Calculated properties

## K4MgW3O12 (P-1, no. 2)
r²SCAN shifted to the HSE06 gap results
n (λ = 589 nm, E at 52° to a): 1.74
refractive index for 589 nm light polarised at an angle of 27° to the b-axis: 1.75
refractive index (589 nm, 36° from c): 1.75

## K2TcBr5Cl (I4mm, no. 107)
r²SCAN+rVV10 shifted to the HSE06 gap results
refractive index perpendicular to the c axis at 589 nm: 2.23
refractive index for 589 nm light polarised parallel to the c-axis: 2.16

## BaAg2SiTe3S (Cm, no. 8)
r²SCAN+rVV10 shifted to the HSE06 gap results
n (λ = 589 nm, E at 20° to a): 2.84
refractive index (589 nm, 59° from c): 3.16
nb(589 nm): 3.21

## Ag(C4H4N2)(NO2) (C2/c, no. 15)
r²SCAN+rVV10 shifted to the HSE06 gap results
refractive index (589 nm, 34° from c): 1.65
nb(589 nm): 1.99
n (λ = 589 nm, E at 40° to a): 2.08

## InPa(BO3)2 (C2/c, no. 15)
r²SCAN shifted to the HSE06 gap results
refractive index (589 nm, 15° from c): 2.07
nb(589 nm): 2.14
n (λ = 589 nm, E at 35° to a): 2.21

## C12H14MnN4O14 (P-1, no. 2)
r²SCAN+U+rVV10 shifted to the HSE06 gap results
n (λ = 589 nm, E at 46° to a): 1.20
refractive index (589 nm, 50° from c): 1.58
refractive index (589 nm, 41° from c): 1.97

## Bi2CuPaS6 (R3)
r²SCAN shifted to the HSE06 gap+SOC results
refractive index perpendicular to the c axis at 589 nm: 3.91
refractive index for 589 nm light polarised parallel to the c-axis: 3.66

## Y2CoGeO6 (P21/c)
r²SCAN+U shifted to the HSE06 gap results
refractive index at 589 nm for light polarized nearly perpendicular to the ab plane: 2.00
n (λ = 589 nm, E at 8° to a): 2.03
refractive index for 589 nm light polarised at an angle of 6° to the b-axis: 2.03

## SrAs (P-6m2)
r²SCAN+rVV10 shifted to the HSE06 gap results
refractive index perpendicular to the c axis at 589 nm: 2.70
refractive index for 589 nm light polarised parallel to the c-axis: 5.63

## ordered W0.5Mo0.5Te2 (P-6m2, no. 187)
r²SCAN+rVV10 shifted to the HSE06 gap results
refractive index perpendicular to the c axis at 589 nm: 5.04
refractive index for 589 nm light polarised parallel to the c-axis: 3.94

## BaCoTeO6 (C2, no. 5)
r²SCAN+U shifted to the HSE06 gap results
refractive index (589 nm, 13° from c): 2.05
n (λ = 589 nm, E at 13° to a): 2.22
nb(589 nm): 2.25

## RbKFeBr4 (P-1)
r²SCAN+U+rVV10 shifted to the HSE06 gap results
refractive index for 589 nm light polarised at an angle of 17° to the b-axis: 1.73
refractive index nearly perpendicular to (100) at a wavelength of 589 nm: 1.75
refractive index (589 nm, 15° from c): 1.75